Calculated properties

According to GGA-PBEsol, Zn₃MoN₄ (Pm, #6) has a unit-cell volume of 98.05 Å³ and a number of formula units Z of 1.
At the PET-OMat-S (machine-learned potential) level, Zr₃TiNb₂Sn₂Pb (Amm2, #38) shows a unit cell volume (Z = 2) of 389.0 Å³.
According to MACE-MPA-0 (machine-learned potential), Ti₃PdSi₄ (Pm, #6) has a unit cell volume (8 atoms) of 118.1 Å³.
At the vdW-DF-cx level, SrIn₃ (R3̄m, #166) (remark: doubtful: it relaxed to a cell whose proportions differ from the given one's by over 8%) shows a unit cell volume (hexagonal axes) of 358.6 Å³ and a number of atoms in the cell of 12.
According to PET-MAD-S 1.6 (machine-learned potential), Sc2In2AlGa3N8 (C2/m) has a unit cell volume (32 atoms) of 335.0 Å³.
According to r²SCAN, In3GaAl4As8 (P-4) has a unit cell volume of 396.0 Å³ and a number of atoms in the cell of 16.
At the optB86b-vdW level, chalcopyrite AgAlSe₂ (I4̄2d, #122) shows a cell volume V (Z = 4) of 394.7 Å³.
At the GGA-PBEsol level, GdCuOSe (P4/nmm, #129) shows a cell volume V of 128.8 Å³, a number of atoms in the cell of 8 and a volume per atom of 16.09 Å³.
According to SevenNet-0 (machine-learned potential), Ti₂CoNi₂Si₄ (P3m1, #156) has a cell volume V of 124.3 Å³, a number of formula units Z of 1 and a volume per atom of 13.82 Å³.
According to GGA-PBE, PbSnO3 (R3c) has a volume of the conventional unit cell (hexagonal axes) of 438.3 Å³ and a number of formula units Z of 6.
According to GGA-PBEsol, Sr₂CoBiO₆ (I4/m, #87) has a unit cell volume (20 atoms) of 254.7 Å³.
At the r²SCAN+SOC level, ZrC₂ (P6/mmm, #191) shows a conventional cell volume (3 atoms) of 29.49 Å³.